Computed values

compound & symmetry & theory & result \\
\hline
ZnBe4PoTe4 & R3m & r2SCAN+rVV10 & cell volume V (hexagonal axes, Z = 3) 721.8 Å³; volume per atom 24.06 Å³ \\
tetragonal Mg2PbSe4Zn & I-42m, #121 & GGA-PBEsol & unit cell volume (Z = 2) 443.5 Å³ \\
gamma′-AlPt3 & - & GGA-PBE & volume of the unit cell 60.20 Å³; number of formula units Z 1 \\
trigonal GaPSr & P3m1, #156 & PET-OMAD-S (machine-learned potential) & cell volume (Z = 1) 70.63 Å³; volume per atom 23.54 Å³ \\
tetragonal LiRbTe2Zn & I-4m2, #119 & LDA & volume of the unit cell 268.8 Å³; number of formula units Z 2; volume per atom 26.88 Å³ \\
monoclinic BaO9Te4 & C2/c, #15 & LDA & conventional cell volume (Z = 8) 1765 Å³ \\
tetragonal Al7Sr2Zn & P-4m2, #115 & GGA-PBEsol & unit cell volume 213.6 Å³; number of atoms in the cell 10 \\
Sc3Pd2Zn3Ga & P-6 & HSE06 & volume of the unit cell 157.1 Å³; number of formula units Z 1 \\
tetragonal DyMoO4 & I41/amd, #141 & MACE-MPA-0 (machine-learned potential) & conventional cell volume (24 atoms) 358.0 Å³ \\
tetragonal AuSi3Sr & I4mm, #107 & optB86b-vdW & unit cell volume 194.5 Å³; number of atoms in the cell 10 \\
orthorhombic CoGa2GeNi2 & P212121, #19 & r²SCAN & volume of the conventional unit cell 292.3 Å³; number of formula units Z 4 \\
rhombohedral As4GaIn4P & R3m, #160 & GGA-PBEsol & unit cell volume (hexagonal axes) 798.1 Å³; number of formula units Z 3; volume per atom 26.60 Å³ \\